Computed values

Within AM05, Cu$_5$ZnSe in P4/mmm, tetragonal is found to have a unit cell volume (7 atoms) of 93.76 Å³.
α-As$_2$Te$_3$ was studied in r²SCAN+D4, where its volume of the unit cell (Z = 4) equals 591.4 Å³.
LaBiO$_2$Te in I4mm, tetragonal was studied in GGA-PBEsol, where its unit cell volume (10 atoms) equals 206.3 Å³.
Within r²SCAN, Li$_2$AuGe in F$\bar{4}$3m, cubic is found to have a volume of the conventional unit cell of 235.5 Å³, a number of atoms in the cell of 16 and a volume per atom of 14.72 Å³.
LiAlO$_2$ in P4$_1$2$_1$2, tetragonal was studied in rigid-ion Morse (force field), where its unit-cell volume (Z = 4) equals 160.3 Å³ and its volume per atom equals 10.02 Å³.
BeSO$_4$ in P$\bar{4}$3n, cubic was studied in r²SCAN+rVV10, where its unit-cell volume (Z = 6) equals 510.5 Å³.
Within r²SCAN, La$_2$Fe$_4$Co$_{13}$ in R3m, rhombohedral is found to have a cell volume (hexagonal axes, 57 atoms) of 771.2 Å³ and a volume per atom of 13.53 Å³.
Within PET-OMAD-S+D3(BJ) (machine-learned potential), BiSb3Se4Te2 in Cm is found to have a unit cell volume of 535.2 Å³, a number of formula units Z of 2 and a volume per atom of 26.76 Å³.